Compound, Symmetry, Method, Result
PrRu3C2, P6/mmm, CHGNet 0.3.0 (machine-learned potential), volume of the unit cell 78.78 Å³; number of atoms in the cell 6
anti-bixbyite Be3P2, -, DFT (r2SCAN), volume of the unit cell (80 atoms) 1059 Å³
Zn4Sn5Bi6Te, F-43m, r2SCAN+rVV10, volume of the unit cell 2130 Å³; number of atoms in the cell 64
NiAuSi4, P4/mmm, PET-OMat-S (machine-learned potential), volume of the unit cell (6 atoms) 96.10 Å³; volume per atom 16.02 Å³
Y3IrCuNiAl3, P-6, DFT (PBEsol), volume of the unit cell 166.1 Å³; number of formula units Z 1
zinc-blende GaP, F-43m, DFT (PBE), volume of the unit cell 166.9 Å³; number of atoms in the cell 8
two-layer pseudowollastonite (CaSiO3), C2/c, DFT (PBEsol), volume of the unit cell 787.1 Å³; number of atoms in the cell 60
Zn4SSeTe2, R3m, DFT (r2SCAN), volume of the unit cell (hexagonal axes) 594.7 Å³; number of formula units Z 3
ZrCo2Sb, P63/mmc, r2SCAN+rVV10, volume of the unit cell (Z = 2) 122.7 Å³
U3Ir3Sb4, I-43d, DFT (r2SCAN), volume of the unit cell 908.0 Å³; number of formula units Z 4
LiIn, Pm-3m, DFT (PBE), volume of the unit cell (2 atoms) 39.15 Å³
RuGe, Pm-3m, r2SCAN+rVV10, volume of the unit cell 27.22 Å³; number of formula units Z 1
La3RhSe2, I4/mmm, DFT (r2SCAN), volume of the unit cell 338.9 Å³; number of atoms in the cell 12; volume per atom 28.24 Å³
HfSnO4, P-4m2, DFT (r2SCAN), volume of the unit cell 67.02 Å³; number of formula units Z 1
Li2BaPb3, P6/mmm, DFT (PBEsol), volume of the unit cell (6 atoms) 165.7 Å³
CaLaIrPt, Amm2, MACE-MPA-0 (machine-learned potential), volume of the unit cell 191.4 Å³; number of atoms in the cell 8